formula & symmetry & method & net moment per formula unit [μB] \\
\hline
W2SiB2 & Pmmn & r²SCAN & 0.00 \\